## Cd2NF in #227
DFT-PBEsol results
volume of the conventional unit cell (Z = 16): 920.9 Å³